- monoclinic C6H8As2 in P21/c, pressure: 8 GPa: HLE17 electron effective mass m* 0.71 m0
- Li2BaGeSeS3 in Cm: DFT-r2SCAN electron effective mass m* 0.46 m0